Computed values

Q: What does PBE give for Li2KP [Pmmn]?
A: The volume of the conventional unit cell (8 atoms) is 175.8 Å³ and the volume per atom is 21.98 Å³.

Q: What does PBEsol give for Ag2CdSiSe2Te2 [C2]?
A: The volume of the conventional unit cell (16 atoms) is 440.9 Å³ and the volume per atom is 27.55 Å³.

Q: What does SevenNet-0 (machine-learned potential) give for Bi2NiSr3O9 [P-3m1]?
A: The volume of the conventional unit cell is 217.1 Å³, the number of atoms in the cell is 15 and the volume per atom is 14.47 Å³.

Q: What does MACE-MPA-0 (machine-learned potential) give for GaIn2Sb3 [Imm2]?
A: The volume of the conventional unit cell is 406.3 Å³ and the number of atoms in the cell is 12.

Q: What does PBEsol give for GaAlN2 [Cm]?
A: The volume of the conventional unit cell (24 atoms) is 261.9 Å³.

Q: What does PBEsol give for Ir3RhIn4 [I4/mmm]?
A: The volume of the conventional unit cell is 263.6 Å³, the number of formula units Z is 2 and the volume per atom is 16.47 Å³.

Task: estimate the r2SCAN result for ZrSiC2 [P4/mmm].
Answer: volume of the conventional unit cell 45.52 Å³ and number of formula units Z 1

Task: estimate the MACE-MPA-0 (machine-learned potential) result for Ga2InN3 [P3m1].
Answer: volume of the conventional unit cell 78.20 Å³, number of formula units Z 1 and volume per atom 13.03 Å³

Task: estimate the PBEsol result for Zn2MgTe3 [I-4m2].
Answer: volume of the conventional unit cell 356.3 Å³ and number of atoms in the cell 12

Task: estimate the PBEsol result for PbSn3Se4 [Pm-3m].
Answer: volume of the conventional unit cell (Z = 1) 213.8 Å³

Task: estimate the r2SCAN result for Bi2Sc2TeSe [P4mm].
Answer: volume of the conventional unit cell 158.1 Å³ and number of formula units Z 1

Task: estimate the r2SCANh result for Y4C7 [P2_1/c].
Answer: volume of the conventional unit cell 634.9 Å³ and number of atoms in the cell 44

Q: What does r2SCAN+rVV10 give for InAl2Sb3 [Amm2]?
A: The volume of the conventional unit cell (24 atoms) is 767.5 Å³ and the volume per atom is 31.98 Å³.

Q: What does r2SCAN give for Cu2Mg2Y [P2_1/m]?
A: The volume of the conventional unit cell (10 atoms) is 197.2 Å³.

Q: What does r2SCAN+rVV10 give for In4Mn4Se5S5 [Cm]?
A: The volume of the conventional unit cell (36 atoms) is 850.0 Å³.

Q: What does PBEsol give for HgCd2MgSe4 [P3m1]?
A: The volume of the conventional unit cell is 222.6 Å³ and the number of formula units Z is 1.

Q: What does r2SCAN+rVV10 give for La2Ga4O9 [Pbam]?
A: The volume of the conventional unit cell (Z = 2) is 391.2 Å³ and the volume per atom is 13.04 Å³.

Q: What does PET-OMAD-S+D3(BJ) (machine-learned potential) give for YRbCs2Cl6 [Fm-3m]?
A: The volume of the conventional unit cell (Z = 4) is 1385 Å³.

Q: What does r2SCAN give for Mg2CuSrF8 [Cmmm]?
A: The volume of the conventional unit cell is 311.8 Å³ and the number of formula units Z is 2.

Task: estimate the PBEsol result for GeSi5C2 [Amm2].
Answer: volume of the conventional unit cell 239.4 Å³ and number of formula units Z 2

Task: estimate the SCAN result for ZnCuNaTe2 [P3m1].
Answer: volume of the conventional unit cell (Z = 1) 126.6 Å³

Q: What does r2SCAN give for Co2Si3P [P-4m2]?
A: The volume of the conventional unit cell (6 atoms) is 74.28 Å³.

Task: estimate the r2SCAN+rVV10 result for CdAu2I4 [I41/a].
Answer: volume of the conventional unit cell (Z = 4) 1032 Å³ and volume per atom 36.86 Å³

Q: What does rigid-ion Morse (force field) give for inverse spinel Mg2SnO4 [Imma]?
A: The volume of the conventional unit cell is 325.7 Å³, the number of formula units Z is 4 and the volume per atom is 11.63 Å³.

Task: estimate the r2SCAN result for BiAuCs2 [P4_2/m].
Answer: volume of the conventional unit cell 728.0 Å³ and number of formula units Z 4

Task: estimate the r2SCAN result for Rb4Hg3F12 [R-3m].
Answer: volume of the conventional unit cell (hexagonal axes) 1003 Å³ and number of formula units Z 3

Q: What does PBEsol give for RbCsAg2Au2P2 [C2]?
A: The volume of the conventional unit cell (16 atoms) is 499.8 Å³ and the volume per atom is 31.24 Å³.

Q: What does r2SCAN give for KRb3Sr4Bi3As [I4mm]?
A: The volume of the conventional unit cell (24 atoms) is 1095 Å³.

Q: What does HSE06 give for ZnCd4S4Te [R3m]?
A: The volume of the conventional unit cell (hexagonal axes) is 783.4 Å³ and the number of formula units Z is 3.

Task: estimate the PBEsol result for rock-salt CsH [Fm-3m].
Answer: volume of the conventional unit cell 245.2 Å³ and number of atoms in the cell 8

Task: estimate the LDA result for GaInN2 [Pmn2_1].
Answer: volume of the conventional unit cell 103.3 Å³ and number of formula units Z 2

Q: What does r2SCAN+rVV10 give for HfGeO4 [P-421m]?
A: The volume of the conventional unit cell is 130.1 Å³ and the number of atoms in the cell is 12.